First-principles data

| formula | symmetry | system | functional | result |
|---|---|---|---|---|
| (110)-oriented O$_{8}$V$_{3}$Zn$_{2}$ surface | P1 | top layer Zn, then 2 O, V, 2 O, Zn and V$_{2}$O$_{3}$ and, on the other side, top layer O, then V$_{2}$O$_{3}$ | r²SCAN+U | average surface energy of the two slab faces 0.94 J m⁻²; tensile surface stress averaged over both faces and all in-plane directions 1.2 N/m |
| WMo3Se8 | P-6m2 | (0001) surface, ending in Se over Mo, Se, Se, Mo, Se, Se and Mo and, on the other side, ending in Se over W | r²SCAN+rVV10 | average surface energy of the two slab faces 0.20 J m⁻²; cleavage energy per unit area 24.8 meV/Å^2; tensile surface stress averaged over both faces and all in-plane directions 0.0 N/m |
| (001)-oriented Ga$_{3}$Mg$_{9}$Sr surface | C2/m | top layer MgGa, then 2 Mg and, on the other side, top layer 2 Mg, then 2 Mg and SrGa$_{2}$ | DFT (r2SCAN) | average surface energy of the two slab faces 0.81 J m⁻²; tensile surface stress averaged over both faces and all in-plane directions 0.9 N/m |
| (111)-oriented CdLuNi$_{4}$ surface | F$\bar{4}$3m | top layer half a layer of Cd, then Ni and, on the other side, top layer half a layer of Cd, then 3 Ni | DFT (r2SCAN) | average surface energy of the two slab faces 1.96 J m⁻²; tensile surface stress averaged over both faces and all in-plane directions 1.7 N/m |
| CaNiPt | Imma | (011) surface, ending in Pt over Ca and, on the other side, ending in Ca over Ni2Pt | DFT (r2SCAN) | average surface energy of the two slab faces 1.42 J m⁻²; tensile surface stress averaged over both faces and all in-plane directions 2.9 N/m |
| (001)-oriented Bi$_{2}$SnZn surface | I$\bar{4}$2d | top layer 2 Bi, then ZnSn and, on the other side, top layer ZnSn, then 2 Bi | r²SCAN+rVV10 | average surface energy of the two slab faces 0.59 J m⁻²; tensile surface stress averaged over both faces and all in-plane directions 0.6 N/m |
| (011)-oriented Ga$_{3}$PtY$_{4}$ surface | Imm2 | top layer Ga, then Ga, Y and Ga and, on the other side, top layer Y, then Pt | DFT (r2SCAN) | average surface energy of the two slab faces 1.49 J m⁻²; tensile surface stress averaged over both faces and all in-plane directions 0.1 N/m |
| (011)-oriented CoMn$_{2}$Sn surface | Imm2 | top layer Mn, then Co and, on the other side, top layer Mn, then Sn | DFT (r2SCAN) | average surface energy of the two slab faces 1.35 J m⁻²; tensile surface stress averaged over both faces and all in-plane directions 1.7 N/m |
| (110)-oriented AlAu$_{3}$Mg$_{2}$ surface | Cmmm | top layer Au, then Mg, Au and Al and, on the other side, top layer Mg, then Au and Al | DFT (r2SCAN) | average surface energy of the two slab faces 1.05 J m⁻²; tensile surface stress averaged over both faces and all in-plane directions 1.8 N/m |
| Sc4Mg3Ni | P4/mmm | (001) surface, ending in Mg over Sc, Mg and Sc and, on the other side, ending in Sc over Ni | DFT (r2SCAN) | average surface energy of the two slab faces 0.97 J m⁻²; tensile surface stress averaged over both faces and all in-plane directions 0.5 N/m |
| (101)-oriented Fe$_{4}$Ga surface | I4/m | top layer Fe, then Ga and, on the other side, top layer Fe, then Fe, Fe and Ga | DFT (r2SCAN) | average surface energy of the two slab faces 2.24 J m⁻²; tensile surface stress averaged over both faces and all in-plane directions 1.4 N/m |
| (111)-oriented L21 GaHfNi$_{2}$ surface | - | top layer Ni, then Ga and, on the other side, top layer Hf, then Ni | DFT (r2SCAN) | average surface energy of the two slab faces 2.14 J m⁻²; tensile surface stress averaged over both faces and all in-plane directions 4.6 N/m |
| (031)-oriented BCo$_{6}$Ge$_{2}$ surface | Amm2 | top layer Co, then Co and Co and, on the other side, top layer 2 Co, then Ge | DFT (r2SCAN) | average surface energy of the two slab faces 1.78 J m⁻²; tensile surface stress averaged over both faces and all in-plane directions 1.0 N/m |
| Zr3Pd2PtIn3 | P-62m | (11-20) surface, ending in 2 In over Pd2Pt and, on the other side, ending in In over 2 Zr | DFT (r2SCAN) | average surface energy of the two slab faces 1.73 J m⁻²; tensile surface stress averaged over both faces and all in-plane directions 2.5 N/m |